Formula & Symmetry & Functional & Remark & Result \\
\hline
C$_{11}$H$_{15}$CuN$_3$O$_5$ & P$\bar{1}$ & r2SCAN+rVV10 & - & volume of the unit cell 620.2 Å³; number of formula units Z 2 \\
LiBeCl3 & C2/m & r2SCAN+rVV10 & - & volume of the unit cell 381.4 Å³; number of atoms in the cell 20 \\
TiTaC2 & P4/mmm & revPBE & - & volume of the unit cell (Z = 1) 43.47 Å³ \\
Ti$_2$WCo$_3$Ge$_3$ & Amm2 & r2SCAN & doubtful & volume of the unit cell 241.2 Å³; number of formula units Z 2; volume per atom 13.40 Å³ \\
Y$_4$Ag$_3$Zn & P4/mmm & r2SCAN & - & volume of the unit cell 188.1 Å³; number of atoms in the cell 8 \\
CClF3 & Cmc21 & LDA & - & volume of the unit cell 274.0 Å³; number of formula units Z 4 \\
Mn$_2$CoAuSb$_2$ & R3m & PET-OMat-S (machine-learned potential) & - & volume of the unit cell (hexagonal axes) 346.1 Å³; number of atoms in the cell 18; volume per atom 19.23 Å³ \\
NaLiClI & R3m & PBE+D3 & - & volume of the unit cell (hexagonal axes, 12 atoms) 298.8 Å³ \\
hexagonal-diamond Ge & P63/mmc & PBE & - & volume of the unit cell (4 atoms) 96.21 Å³; volume per atom 24.05 Å³ \\
AlN & Fm-3m & PBE & - & volume of the unit cell (Z = 4) 67.70 Å³; volume per atom 8.462 Å³ \\
Ta3Se4 & P63/m & r2SCAN+rVV10 & - & volume of the unit cell 299.3 Å³; number of formula units Z 2; volume per atom 21.38 Å³ \\
GeTa$_2$O$_6$ & C2/c & r2SCAN & - & volume of the unit cell (36 atoms) 453.6 Å³ \\